| Compound | Symmetry | Theory | Minimum first-shell distance around Al [Å] | Longest center-to-vertex distance in the Al coordination polyhedron [Å] |
|---|---|---|---|---|
| theta-Al2O3 | C2/m, #12 | r2SCAN | 1.754 | 1.997 |